PBEsol+SOC run on tetragonal VNb2Pt (P4_2/mmc) finished: net magnetic moment = 0.11 μB per atom
r2SCAN+SOC run on trigonal Ca3Al3TaSi2O14 (CTAS) (P321), holes (remark: The holes are so heavy that they may hop rather than move in bands, which the calculation assumes) finished: Seebeck coefficient at 600 K (doping 1e+18 per cm³) = 816 μV/K, Seebeck coefficient at 600 K (doping 1e+19 per cm³) = 618 μV/K, Seebeck coefficient at 600 K (doping 1e+20 per cm³) = 420 μV/K, Seebeck coefficient at 600 K (doping 1e+21 per cm³) = 222 μV/K
r2SCAN+rVV10 run on monoclinic TlCuTiTe3 (P2_1/m) finished: elastic constant (C11) = 45.5 GPa, elastic constant (C12) = 20.2 GPa, elastic constant (C13) = 32.3 GPa, elastic constant (C22) = 79.3 GPa, elastic constant (C23) = 24.2 GPa, elastic constant (C33) = 58.5 GPa
DFT (r2SCAN) run on triclinic La20Cu9O40 (P-1) finished: electron density of states mass = 6.6 m_e, effective density of conduction states at 300 K = 4.3e+20 per cm³, distance to the next conduction band of its spin = 0.00 eV, hole mass = 6.9 m_e, hole density of states mass = 8.2 m_e, effective density of valence states at 300 K = 5.9e+20 per cm³
DFT (PBEsol) run on orthorhombic CaW2B6 (Immm) finished: formation energy = -0.39 eV per atom
DFT (r2SCAN) run on rhombohedral RhPd2AgIn4 (R-3m) finished: elastic constant (C11) = 172 GPa, elastic constant (C12) = 104 GPa, elastic constant (C13) = 88.4 GPa, elastic constant (C33) = 199 GPa, elastic constant (C44) = 18.7 GPa, elastic constant (C14) = -13.7 GPa
DFT (PBEsol) run on orthorhombic Y3SbS2 (Immm) finished: lowest optical phonon at the zone centre (negative if imaginary) = 70.54 cm⁻¹
r2SCAN+rVV10 run on monoclinic HgIn2Se3 (C2/m) finished: formation energy = -0.50 eV per atom